Calculations on rhombohedral CuFeO₂ (start: r²SCAN) with DFT (r2SCAN) yield a band gap of the r2SCAN starting point for G0W0 of 0.49 eV.
Calculations on K5TbCu8F32 (P422) (start: r²SCAN) with derived from DFT (r2SCAN) (remark: 4f levels left out) yield a band gap of the r2SCAN starting point for G0W0 of 1.95 eV.
Calculations on Ba₆F₃₆HIn₆Li₆NO (P1) (start: r²SCAN) with derived from DFT (r2SCAN) yield a band gap of the r2SCAN starting point for G0W0 of 1.71 eV.